Formula & Functional & Remark & Result \\
\hline
chalcopyrite-type CuPN2(101) deposited on tetragonal Cu2CdSiTe4(001) & r2SCAN+rVV10 with HSE06 band edges & - & VBM of the film relative to the substrate -0.89 eV; CBM of the film relative to the substrate 1.26 eV \\
orthorhombic GeS(100) deposited on tetragonal BiOI(001) & r2SCAN+rVV10 with HSE06 band edges & - & VBM of the film relative to the substrate 1.82 eV; CBM of the film relative to the substrate 1.50 eV \\
monoclinic Ag2SiS3(10-1) deposited on rhombohedral Al4C3(0001) & r2SCAN+rVV10 with HSE06 band edges & - & VBM of the film relative to the substrate -1.67 eV; CBM of the film relative to the substrate -1.31 eV \\
Fm-3m CeO2(110) on P-4m2 AlInP2(100) [zincblende (110)] & r2SCAN+rVV10 with HSE06 band edges & - & VBM of the film relative to the substrate -2.42 eV; CBM of the film relative to the substrate -1.13 eV \\
tetragonal Cu2WS4(001) deposited on rhombohedral MoS2(0001) & r2SCAN+rVV10 with HSE06 band edges & - & VBM of the film relative to the substrate -0.650 eV; CBM of the film relative to the substrate 0.241 eV \\
cubic SrTiO3(110) deposited on pyrochlore La2Zr2O7(110) & r2SCAN+rVV10 with HSE06 band edges & - & VBM of the film relative to the substrate 0.0277 eV; CBM of the film relative to the substrate -2.18 eV \\
orthorhombic GeSe(100) deposited on tetragonal Sr4P2O(001) & r2SCAN+rVV10 with HSE06 band edges & - & VBM of the film relative to the substrate 0.33 eV; CBM of the film relative to the substrate -0.24 eV \\
tetragonal ZnGeP2(110) deposited on cubic CuCl(110) & HSE06 & this method missed its lab check & VBM of the film relative to the substrate 0.07 eV; CBM of the film relative to the substrate -0.42 eV \\
cubic InAs(110) deposited on chalcopyrite CuInTe2(110) & r2SCAN+rVV10 & - & VBM of the film relative to the substrate -0.49 eV \\
cubic Li2S(110) deposited on orthorhombic BaMgF4(010) & r2SCAN+rVV10 with HSE06 band edges & - & VBM of the film relative to the substrate 5.29 eV; CBM of the film relative to the substrate 0.151 eV \\
cubic BN(110) deposited on γ-AgI(110) & r2SCAN+rVV10 with HSE06 band edges & - & VBM of the film relative to the substrate -2.47 eV; CBM of the film relative to the substrate 1.04 eV \\
tetragonal ZnSnAs2(110) deposited on cubic Ge(110) & r2SCAN+rVV10 with HSE06 band edges & not checked against measurements & VBM of the film relative to the substrate -0.45 eV; CBM of the film relative to the substrate -0.48 eV \\
P63/mmc BN(0001) on I-42d CuInS2(110), fit 2 & r2SCAN+rVV10 with HSE06 band edges & - & VBM of the film relative to the substrate -1.44 eV; CBM of the film relative to the substrate 2.89 eV \\
cubic NaCl(100) deposited on cubic FeS2(100) & r2SCAN+rVV10 with HSE06 band edges & - & VBM of the film relative to the substrate -1.81 eV; CBM of the film relative to the substrate 2.63 eV \\
Pa-3 SrN2O6(100) on Fm-3m SrTe(100) & r2SCAN+rVV10 with HSE06 band edges & - & VBM of the film relative to the substrate -5.00 eV; CBM of the film relative to the substrate -1.42 eV \\
hexagonal InN(11-20) deposited on orthorhombic PbZrO3(001) & r2SCAN+rVV10 with HSE06 band edges & - & VBM of the film relative to the substrate 0.568 eV; CBM of the film relative to the substrate -2.28 eV \\